First-principles data

Compound	Space group	Theory	Remark	Result
PdSnSe4	C2/m, monoclinic	r2SCAN+rVV10	-	elastic constant (C46) -6.6 GPa
Ba3Sr2Sb3	P63/mcm, hexagonal	r2SCAN+rVV10	-	elastic constant (C11) 72.1 GPa; elastic constant (C12) 23.5 GPa; elastic constant (C13) 11.8 GPa; elastic constant (C33) 46.3 GPa; elastic constant (C44) 15.9 GPa
beta-TeI	C2/m, monoclinic	r2SCAN+rVV10	-	elastic constant (C11) 22.8 GPa; elastic constant (C12) 12.7 GPa; elastic constant (C13) 5.8 GPa; elastic constant (C22) 44.9 GPa; elastic constant (C23) 2.6 GPa; elastic constant (C33) 34.7 GPa
BaSrZn2Sn2	P-3m1	r2SCAN meta-GGA	-	elastic constant (C11) 102 GPa; elastic constant (C12) 19.5 GPa; elastic constant (C13) 22.5 GPa; elastic constant (C33) 53.3 GPa; elastic constant (C44) 28.6 GPa; elastic constant (C14) 2.9 GPa
LaYNi2	Pmc21, orthorhombic	r2SCAN meta-GGA	-	elastic constant (C11) 95.7 GPa; elastic constant (C12) 69.8 GPa; elastic constant (C13) 62.1 GPa; elastic constant (C22) 92.1 GPa; elastic constant (C23) 49.8 GPa; elastic constant (C33) 86.1 GPa
Ag4OF2	C2/m, monoclinic	r2SCAN meta-GGA	-	elastic constant (C44) 17.4 GPa; elastic constant (C55) 23.9 GPa; elastic constant (C66) 13.7 GPa; elastic constant (C15) 6.6 GPa; elastic constant (C25) 3.9 GPa; elastic constant (C35) 0.7 GPa
Sr10Al4Si6O	Immm, orthorhombic	r2SCAN meta-GGA	-	elastic constant (C11) 88.7 GPa; elastic constant (C12) 18.2 GPa; elastic constant (C13) 23.7 GPa; elastic constant (C22) 102 GPa; elastic constant (C23) 21.9 GPa; elastic constant (C33) 79.1 GPa
Hf2TiAuN	P4/mmm, tetragonal	r2SCAN meta-GGA	-	elastic constant (C11) 353 GPa; elastic constant (C12) 101 GPa; elastic constant (C13) 99.1 GPa; elastic constant (C33) 371 GPa; elastic constant (C44) 80.2 GPa; elastic constant (C66) 91.8 GPa
Ta2Cr3Si	R-3m, rhombohedral	r2SCAN meta-GGA	-	elastic constant (C11) 451 GPa; elastic constant (C12) 172 GPa; elastic constant (C13) 141 GPa; elastic constant (C33) 485 GPa; elastic constant (C44) 139 GPa; elastic constant (C14) 7.2 GPa
WN	Cm, monoclinic	r2SCAN meta-GGA	-	elastic constant (C11) 672 GPa; elastic constant (C12) 244 GPa; elastic constant (C13) 206 GPa; elastic constant (C22) 589 GPa; elastic constant (C23) 215 GPa; elastic constant (C33) 662 GPa
anti-CdI2-type Ta2C	-	r2SCAN meta-GGA	-	elastic constant (C11) 494 GPa; elastic constant (C12) 173 GPa; elastic constant (C13) 148 GPa; elastic constant (C33) 531 GPa; elastic constant (C44) 135 GPa; elastic constant (C14) -45.5 GPa
AgNi2S3	P-3m1, trigonal	r2SCAN meta-GGA	-	elastic constant (C11) 143 GPa; elastic constant (C12) 49.8 GPa; elastic constant (C13) 51.2 GPa; elastic constant (C33) 85.6 GPa; elastic constant (C44) 15.3 GPa; elastic constant (C14) 6.9 GPa
V2Mn3Ga	Cmmm	r2SCAN meta-GGA	-	elastic constant (C44) 108 GPa; elastic constant (C55) 103 GPa; elastic constant (C66) 47.6 GPa
Ir8Pd	I4/mmm, tetragonal	r2SCAN meta-GGA	-	elastic constant (C11) 630 GPa; elastic constant (C12) 179 GPa; elastic constant (C13) 240 GPa; elastic constant (C33) 582 GPa; elastic constant (C44) 233 GPa; elastic constant (C66) 165 GPa
CaLaCuAg	F-43m, cubic	r2SCAN meta-GGA	-	elastic constant (C11) 76.0 GPa; elastic constant (C12) 38.4 GPa; elastic constant (C44) 23.5 GPa
CaZrO3	R3c	r2SCAN meta-GGA	-	elastic constant (C11) 292 GPa; elastic constant (C12) 127 GPa; elastic constant (C13) 98.4 GPa; elastic constant (C33) 202 GPa; elastic constant (C44) 78.1 GPa; elastic constant (C14) 3.8 GPa
La3Fe2Sn4	C2/m	r2SCAN meta-GGA	-	elastic constant (C11) 86.2 GPa; elastic constant (C12) 69.1 GPa; elastic constant (C13) 23.7 GPa; elastic constant (C22) 112 GPa; elastic constant (C23) 34.7 GPa; elastic constant (C33) 137 GPa
Pd6Si	Cmcm	r2SCAN meta-GGA	elastically unstable	elastic constant (C11) 255 GPa; elastic constant (C12) 134 GPa; elastic constant (C13) 140 GPa; elastic constant (C22) 222 GPa; elastic constant (C23) 187 GPa; elastic constant (C33) 211 GPa
C24H30Dy2O18P6	P-1, triclinic	r2SCAN+rVV10	-	elastic constant (C44) 13.7 GPa; elastic constant (C55) 8.9 GPa; elastic constant (C66) 8.1 GPa; elastic constant (C14) -0.3 GPa; elastic constant (C15) 4.1 GPa; elastic constant (C16) -1.3 GPa
Ta2Se3	C2/m, monoclinic	r2SCAN+rVV10	-	elastic constant (C46) 2.8 GPa
CaGeSiO5	C2/c, monoclinic	r2SCAN meta-GGA	-	elastic constant (C11) 239 GPa; elastic constant (C12) 87.2 GPa; elastic constant (C13) 78.2 GPa; elastic constant (C22) 371 GPa; elastic constant (C23) 105 GPa; elastic constant (C33) 307 GPa
Fe23O25	P-1, triclinic	r2SCAN+U	-	elastic constant (C45) 1.9 GPa; elastic constant (C46) 0.5 GPa; elastic constant (C56) 5.0 GPa
C3H9Li2NO7S	P-1, triclinic	r2SCAN+rVV10	-	elastic constant (C45) 0.9 GPa; elastic constant (C46) -2.1 GPa; elastic constant (C56) 6.3 GPa
NiAl2GeO6	R3, rhombohedral	r2SCAN+U	-	elastic constant (C15) 15.0 GPa
NdIr2Ge2	P4/nmm, tetragonal	r2SCAN meta-GGA	-	elastic constant (C11) 237 GPa; elastic constant (C12) 134 GPa; elastic constant (C13) 131 GPa; elastic constant (C33) 257 GPa; elastic constant (C44) 65.1 GPa; elastic constant (C66) 51.4 GPa
Rh4Si3As	Pm	r2SCAN meta-GGA	-	elastic constant (C11) 400 GPa; elastic constant (C12) 121 GPa; elastic constant (C13) 125 GPa; elastic constant (C22) 253 GPa; elastic constant (C23) 162 GPa; elastic constant (C33) 335 GPa
ordered Sr3As1.5P0.5	P21/c, monoclinic	r2SCAN+rVV10	-	elastic constant (C11) 59.3 GPa; elastic constant (C12) 28.0 GPa; elastic constant (C13) 22.8 GPa; elastic constant (C22) 80.4 GPa; elastic constant (C23) 24.8 GPa; elastic constant (C33) 43.8 GPa
CrFeAl2	Fm-3m	r2SCAN meta-GGA	-	elastic constant (C11) 201 GPa; elastic constant (C12) 90.3 GPa; elastic constant (C44) 139 GPa
gunningite (ZnSO4·H2O)	-	r2SCAN meta-GGA	-	elastic constant (C46) 4.2 GPa
LaPO4	P21/c, monoclinic	r2SCAN meta-GGA	-	elastic constant (C46) -12.2 GPa
Bi4O7	P-1, triclinic	r2SCAN meta-GGA	-	elastic constant (C44) 42.0 GPa; elastic constant (C55) 50.9 GPa; elastic constant (C66) 31.7 GPa; elastic constant (C14) 6.1 GPa; elastic constant (C15) -2.7 GPa; elastic constant (C16) -12.5 GPa
NdTa7O19	P-6c2, hexagonal	r2SCAN meta-GGA	-	elastic constant (C11) 258 GPa; elastic constant (C12) 240 GPa; elastic constant (C13) 103 GPa; elastic constant (C33) 417 GPa; elastic constant (C44) 80.8 GPa